r2SCAN+rVV10 gives triclinic C10H22Cl2CuN2O8S2 (space group P-1, No. 2) a minimum nitrogen–hydrogen bond distance d_min of 1.02 Å, a minimum hydrogen–carbon bond distance d_min of 1.09 Å, a minimum oxygen–chlorine bond distance d_min of 1.45 Å, a minimum carbon–sulfur bond distance d_min of 1.81 Å and a minimum nitrogen–copper bond distance d_min of 2.03 Å.